Calculated properties

At the PBEsol level, Cu$_4$Si (copper silicide) [I$\bar{4}$2m, tetragonal] shows a lowest optical phonon at the zone centre (negative if imaginary) of 52.00 cm⁻¹.
At the r2SCAN level, MgTi2O4 [Fd-3m] (+3% biaxial strain in the (110) plane, other dimensions held) shows a lowest optical phonon at the zone centre (negative if imaginary) of 181.0 cm⁻¹.
According to PET-MAD-S 1.6 (machine-learned potential), Ag$_2$AlAsS$_4$ [P1, triclinic] (+2.4% biaxial strain in the (001) plane, other dimensions held) has a lowest optical phonon at the zone centre (negative if imaginary) of 27.13 cm⁻¹.
According to optB88-vdW, CsScCdF$_6$ (cesium scandium cadmium fluoride) [P312, trigonal] has a lowest optical phonon at the zone centre (negative if imaginary) of 48.82 cm⁻¹.
At the PBEsol level, the Ti-Ru-Rh-Al compound TiRu$_2$RhAl$_2$ [Cmmm, orthorhombic] shows a lowest optical phonon at the zone centre (negative if imaginary) of 136.1 cm⁻¹, an electron-phonon coupling constant λ of 0.170 and an electrons' mean free path at 300 K of 18.84 nm.
At the r2SCAN level, Ga$_3$NAs$_2$ [Pmm2, orthorhombic] shows a lowest optical phonon at the zone centre (negative if imaginary) of 64.65 cm⁻¹.
According to HSE06+D3(BJ), Al2B [P-3m1] has a lowest optical phonon at the zone centre (negative if imaginary) of 304.2 cm⁻¹.
According to PET-MAD-S 1.6+D3(BJ) (machine-learned potential), BSF [Amm2] has a lowest optical phonon at the zone centre (negative if imaginary) of 79.03 cm⁻¹.
According to PET-OMat-S (machine-learned potential), NiCo$_2$GeSi$_2$ [P4mm, tetragonal] has a lowest optical phonon at the zone centre (negative if imaginary) of 42.58 cm⁻¹.
At the PBEsol level, CdTl4P4S [R3m] (on the lattice of CdIn4P4S) shows a lowest optical phonon at the zone centre (negative if imaginary) of 23.21 cm⁻¹.
At the PET-OMat-S (machine-learned potential) level, the Ir-Mn-Al compound Ir$_2$MnAl [P4/mmm, tetragonal] shows a lowest optical phonon at the zone centre (negative if imaginary) of 106.6 cm⁻¹.
According to PET-OMat-S (machine-learned potential), Ga3AlPSb3 [Cm] has a lowest optical phonon at the zone centre (negative if imaginary) of 45.27 cm⁻¹.
According to B1WC, Li$_3$PSe$_4$ [P$\bar{4}$3m, cubic] has a lowest optical phonon at the zone centre (negative if imaginary) of 57.95 cm⁻¹.
At the SevenNet-0 (machine-learned potential) level, NaAsCO [R$\bar{3}$, rhombohedral] shows a lowest optical phonon at the zone centre (negative if imaginary) of 28.75 cm⁻¹.
At the r2SCAN level, MgCd4S2Te3 [R3m] shows a lowest optical phonon at the zone centre (negative if imaginary) of 22.35 cm⁻¹, a mean lattice thermal conductivity at 300 K of 3.401 W/(m K), a lattice thermal conductivity across the c axis at 300 K of 3.817 W/(m K) and a mean lattice thermal conductivity at 300 K with a single isotope of each element of 3.446 W/(m K).
At the PBEsol level, fergusonite LaNbO$_4$ shows a lowest optical phonon at the zone centre (negative if imaginary) of 111.3 cm⁻¹, a mean lattice thermal conductivity at 300 K of 3.357 W/(m K) and a mean lattice thermal conductivity at 300 K with a single isotope of each element of 3.358 W/(m K).
At the PET-MAD-S 1.6 (machine-learned potential) level, Cd2HgZnS4 [R3m] shows a lowest optical phonon at the zone centre (negative if imaginary) of 24.11 cm⁻¹, a mean lattice thermal conductivity at 300 K of 1.476 W/(m K), a lattice thermal conductivity across the c axis at 300 K of 1.870 W/(m K), a lattice thermal conductivity along the c axis at 300 K of 0.687 W/(m K) and a mean lattice thermal conductivity at 300 K with a single isotope of each element of 1.500 W/(m K).
At the MACE-MPA-0 (machine-learned potential) level, YScO$_2$H$_2$ [P$\bar{4}$m2, tetragonal] shows a lowest optical phonon at the zone centre (negative if imaginary) of 112.3 cm⁻¹.
At the r2SCAN level, Ba2ScO3 [Immm] (+0.75% uniaxial strain along [001]) shows a lowest optical phonon at the zone centre (negative if imaginary) of 83.48 cm⁻¹.
According to LDA, SnPbGe$_2$Te$_6$ [P312, trigonal] (+0.5% biaxial strain in the (0001) plane) has a lowest optical phonon at the zone centre (negative if imaginary) of 11.63 cm⁻¹.
According to vdW-DF2, TiSnPtSe$_6$ (titanium tin platinum selenide) [P312, trigonal] has a lowest optical phonon at the zone centre (negative if imaginary) of -76.06 cm⁻¹.
According to PBEsol, Rb$_2$SCl$_4$IBr [I4mm, tetragonal] has a lowest optical phonon at the zone centre (negative if imaginary) of 19.10 cm⁻¹, a mean electronic relative permittivity of 4.729 and a long-wavelength refractive index (mean over directions) of 2.175.
According to PBEsol, Ca2RhZn3 [R-3m] has a lowest optical phonon at the zone centre (negative if imaginary) of 108.6 cm⁻¹, a resistivity from phonons at 300 K (in the basal plane) of 20.99 μΩ cm, a resistivity from phonons at 300 K (along c) of 36.96 μΩ cm, an electron-phonon coupling constant λ of 0.441 and an electrons' mean free path at 300 K of 5.540 nm.
According to MACE-MPA-0 (machine-learned potential), MgLuNO [P4/mmm] has a lowest optical phonon at the zone centre (negative if imaginary) of 168.1 cm⁻¹.